DFT results

Q: What does r²SCAN with HSE06 band edges give for F on O's site in AlVO4 [P-1] (site 2i at 0.25 0.8 0.53) (remark: further charges may be stable)?
A: The free-to-bound emission linewidth at 300 K (hole capture in charge state 0) is 0.73 eV.